DFT results

[r2SCAN+rVV10] MnSc2HfSe6 [P-31c]: unit cell volume = 471.0 Å³, number of formula units Z = 2, volume per atom = 23.55 Å³
[r²SCAN] LiRhS2 [P-3m1]: cell volume V (4 atoms) = 62.56 Å³
[HSE] RbHTe [P2_1/m]: unit cell volume = 214.9 Å³, number of atoms in the cell = 6
[HSE] telluronevskite (Bi3TeSe2): volume of the conventional unit cell (Z = 2) = 396.6 Å³
[GGA-PBEsol] Ti3Pd5 [P4/mmm]: unit cell volume (Z = 1) = 120.3 Å³
[AM05] cubic YH3: volume of the conventional unit cell (16 atoms) = 133.3 Å³
[SevenNet-l3i5 (machine-learned potential)] NaCO3 [R-3c]: unit cell volume (hexagonal axes, 30 atoms) = 404.9 Å³
[r2SCAN+rVV10] MgNb2RuSe6 [Pmn2_1]: conventional cell volume = 1583 Å³, number of formula units Z = 8
[SevenNet-l3i5 (machine-learned potential)] K2TeF2Cl4 [I4/mmm]: cell volume V = 488.8 Å³, number of atoms in the cell = 18
[r²SCAN] InAuAgSn [P3m1]: conventional cell volume = 90.71 Å³, number of atoms in the cell = 4
[r²SCAN] Ag4In4Se5S3 [P1]: cell volume = 427.4 Å³, number of formula units Z = 1
[GGA-PBE] HfMoS5 [Pm]: volume of the unit cell = 169.6 Å³, number of formula units Z = 1
[GGA-PBEsol] KZn4(BO3)3 [P2/c]: unit-cell volume (Z = 2) = 432.8 Å³, volume per atom = 12.73 Å³
[r2SCAN+D4] Cu3AsSeS3 [R3m]: unit cell volume (hexagonal axes, Z = 3) = 448.8 Å³
[r²SCAN] Mn2TiSi [P4/mmm]: unit cell volume = 50.40 Å³, number of formula units Z = 1
[r²SCAN] TiPd2Zn3 [P4mm]: volume of the conventional unit cell (Z = 1) = 87.08 Å³
[r2SCAN+D3] RbBi2 [Fd-3m]: unit cell volume = 871.4 Å³, number of atoms in the cell = 24
[r²SCAN] Cu3Sn [Pm-3m]: volume of the conventional unit cell (Z = 1) = 56.20 Å³, volume per atom = 14.05 Å³
[PET-OMAD-S (machine-learned potential)] TiNbC [P3m1]: unit cell volume (Z = 1) = 39.90 Å³
[PET-OMat-S (machine-learned potential)] MgZnGe2As4 [I-4]: cell volume V = 393.2 Å³, number of formula units Z = 2
[GGA-PBEsol] MoSb [P-6m2]: unit-cell volume = 38.51 Å³, number of formula units Z = 1, volume per atom = 19.26 Å³
[HSE] IrAlO4 [I4_1md]: unit cell volume (Z = 4) = 231.1 Å³, volume per atom = 9.628 Å³
[WC] D022 WNi3: volume of the conventional unit cell (8 atoms) = 92.03 Å³, volume per atom = 11.50 Å³
[PET-OMAD-S (machine-learned potential)] TlSbO3 [R-3]: unit cell volume (hexagonal axes) = 538.6 Å³, number of formula units Z = 6